Computed values

Q: What does r2SCAN give for Y2Cu2Ge3 in Cmcm, orthorhombic?
A: The volume of the conventional unit cell is 508.5 Å³, the number of formula units Z is 4 and the volume per atom is 18.16 Å³.

Task: estimate the r2SCAN result for Rb2S in Pbcm.
Answer: volume of the conventional unit cell 457.0 Å³, number of atoms in the cell 12 and volume per atom 38.08 Å³

Task: estimate the PBEsol result for SiGeN4 in P2_1/c, monoclinic.
Answer: volume of the conventional unit cell 95.14 Å³ and number of formula units Z 2

Q: What does r2SCAN give for Ti4Rh3Ir in P4/mmm, tetragonal?
A: The volume of the conventional unit cell (Z = 1) is 118.0 Å³.

Task: estimate the PBEsol result for HfZr2Pt3Al3 in Amm2, orthorhombic.
Answer: volume of the conventional unit cell (18 atoms) 312.0 Å³ and volume per atom 17.33 Å³

Task: estimate the HSE06 result for Sr2AsCl in R-3m, rhombohedral.
Answer: volume of the conventional unit cell (hexagonal axes) 379.3 Å³, number of atoms in the cell 12 and volume per atom 31.61 Å³

Q: What does r2SCAN give for CsNa2SbSeS3 in Cm, monoclinic?
A: The volume of the conventional unit cell (Z = 2) is 494.7 Å³.

Task: estimate the r2SCAN result for Rb3Y(AsO4)2 in P-3m1, trigonal.
Answer: volume of the conventional unit cell (Z = 1) 241.9 Å³ and volume per atom 17.28 Å³

Task: estimate the PBEsol result for Rh4CoNiAl6 in C2/m, monoclinic.
Answer: volume of the conventional unit cell (24 atoms) 303.7 Å³ and volume per atom 12.65 Å³

Task: estimate the PET-MAD-S 1.6 (machine-learned potential) result for ordered NbAs0.5P0.5 in Cc, monoclinic.
Answer: volume of the conventional unit cell 536.1 Å³ and number of atoms in the cell 32

Q: What does PET-OMAD-S (machine-learned potential) give for Cu4AuSn in C2, monoclinic?
A: The volume of the conventional unit cell (Z = 2) is 167.6 Å³ and the volume per atom is 13.96 Å³.

Task: estimate the LDA result for BaSr2S3 in P-3m1, trigonal.
Answer: volume of the conventional unit cell 164.4 Å³ and number of formula units Z 1

Q: What does PBEsol give for chalcopyrite CuInSe2?
A: The volume of the conventional unit cell is 385.1 Å³, the number of formula units Z is 4 and the volume per atom is 24.07 Å³.

Task: estimate the PBE result for Co3AuSb8 in R-3, rhombohedral.
Answer: volume of the conventional unit cell (hexagonal axes) 778.0 Å³ and number of atoms in the cell 36

Task: estimate the rev-vdW-DF2 result for ZnSnSSe in P63mc.
Answer: volume of the conventional unit cell 213.7 Å³ and number of formula units Z 2

Task: estimate the r2SCAN result for TaMo2W6 in Imm2, orthorhombic.
Answer: volume of the conventional unit cell 289.7 Å³ and number of formula units Z 2